{"formula": "VCrAl", "sg": "I4mm", "xc": "r2SCAN", "electron effective mass in the ab plane [m0]": 0.81, "c-axis electron effective mass [m0]": 0.51}
{"formula": "WMoSe4", "sg": "P-3m1", "xc": "r²SCAN+rVV10", "electron effective mass in the ab plane [m0]": 0.64, "c-axis electron effective mass [m0]": 1.4}
{"formula": "C14H13N3O2", "sg": "P-1", "xc": "r²SCAN+rVV10", "m_e* at 14° from b [m0]": 8.9, "conduction-band effective mass at 12° from the normal to the (001) plane [m0]": 11, "electron effective mass m_e* at 12° from a [m0]": 21}
{"formula": "CsSF5", "sg": "No. 11", "xc": "r2SCAN", "effective mass of electrons along the crystallographic b axis [m0]": 2.1, "conduction-band effective mass at 18° from the normal to the (001) plane [m0]": 2.5, "electron effective mass m_e* at 18° from a [m0]": 16}
{"formula": "K4CaF6", "sg": "No. 167", "xc": "r2SCAN", "electron effective mass in the ab plane [m0]": 0.59, "c-axis electron effective mass [m0]": 0.61}
{"formula": "CaBePH", "sg": "P3m1", "xc": "r2SCAN", "electron effective mass in the ab plane [m0]": 0.49, "c-axis electron effective mass [m0]": 0.70}
{"formula": "Cd2ZnTe2Se", "sg": "Cmc21", "xc": "r²SCAN+rVV10", "c-axis electron effective mass [m0]": 0.10, "effective electron mass in the a direction [m0]": 0.11, "effective mass of electrons along the crystallographic b axis [m0]": 0.11}
{"formula": "InB4O7", "sg": "No. 31", "xc": "r2SCAN", "effective mass of electrons along the crystallographic b axis [m0]": 5.1, "effective electron mass in the a direction [m0]": 6.5, "c-axis electron effective mass [m0]": 14}
{"formula": "CsUPo2", "sg": "No. 194", "xc": "r²SCAN+rVV10", "electron effective mass in the ab plane [m0]": 0.34, "c-axis electron effective mass [m0]": 0.58}
{"formula": "CeAcTaN4", "sg": "Cmcm", "xc": "r2SCAN", "effective electron mass in the a direction [m0]": 1.6, "c-axis electron effective mass [m0]": 1.8}
{"formula": "YInGeS4", "sg": "No. 4", "xc": "r²SCAN+rVV10", "electron effective mass along [10−1] [m0]": 0.53, "effective mass of electrons along the crystallographic b axis [m0]": 0.78, "conduction-band effective mass at 15° from [101] [m0]": 3.5}
{"formula": "NaPSe4", "sg": "No. 40", "xc": "r²SCAN+rVV10", "effective electron mass in the a direction [m0]": 0.051, "c-axis electron effective mass [m0]": 6.2, "effective mass of electrons along the crystallographic b axis [m0]": 7.2}
{"formula": "C8H6N6NiZn", "sg": "C2/c", "xc": "r²SCAN+rVV10", "conduction-band effective mass at 19° from [101] [m0]": 2.0, "conduction-band effective mass at 17° from [10−1] [m0]": 2.2, "effective mass of electrons along the crystallographic b axis [m0]": 2.8}
{"formula": "KMn(CO3)(PO4)", "sg": "P21", "xc": "r²SCAN+U", "effective mass of electrons along the crystallographic b axis [m0]": 1.1}
{"formula": "C13H15NO5S", "sg": "No. 2", "xc": "r²SCAN+rVV10", "m_e* (11° from a*) [m0]": 1.2, "electron effective mass along a direction 3° from [001] [m0]": 3.7, "electron effective mass at 2° from the normal to the ac plane [m0]": 38}
{"formula": "K3InF7", "sg": "No. 8", "xc": "r2SCAN", "effective mass of electrons along the crystallographic b axis [m0]": 6.7, "conduction-band effective mass at 19° from [101] [m0]": 7.6, "conduction-band effective mass at 8° from [10−1] [m0]": 15}
{"formula": "C10H10Br2Cu2N2", "sg": "No. 2", "xc": "r²SCAN+rVV10", "conduction-band effective mass at 14° from [101] [m0]": 10, "conduction-band effective mass at 15° from [10−1] [m0]": 15, "electron effective mass at 18° from the normal to the ac plane [m0]": 32}
{"formula": "Cs2PaS3", "sg": "Cmcm", "xc": "r²SCAN+rVV10", "c-axis electron effective mass [m0]": 11}
{"formula": "Cs3NaZn2Cl8", "sg": "No. 164", "xc": "r²SCAN+rVV10", "electron effective mass in the ab plane [m0]": 0.43, "c-axis electron effective mass [m0]": 0.45}
{"formula": "NaAlTe2", "sg": "No. 140", "xc": "r²SCAN+rVV10", "electron effective mass in the ab plane [m0]": 0.35, "c-axis electron effective mass [m0]": 0.27}
{"formula": "ZnPd3O6", "sg": "No. 65", "xc": "r2SCAN", "effective mass of electrons along the crystallographic b axis [m0]": 0.43, "effective electron mass in the a direction [m0]": 0.71, "c-axis electron effective mass [m0]": 1.3}
{"formula": "Fr2RbZrOF5", "sg": "No. 107", "xc": "r2SCAN", "electron effective mass in the ab plane [m0]": 0.46, "c-axis electron effective mass [m0]": 0.39}
{"formula": "InIBr2", "sg": "No. 2", "xc": "r²SCAN+rVV10", "conduction-band effective mass at 7° from [11−1] [m0]": 0.67, "conduction-band effective mass at 18° from [011] [m0]": 0.91, "conduction-band effective mass at 12° from [1−10] [m0]": 1.6}
{"formula": "GeBrF", "sg": "P21/m", "xc": "r²SCAN+rVV10", "electron effective mass along a direction 3° from [001] [m0]": 0.15, "effective mass of electrons along the crystallographic b axis [m0]": 1.1, "m_e* (3° from a*) [m0]": 1.6}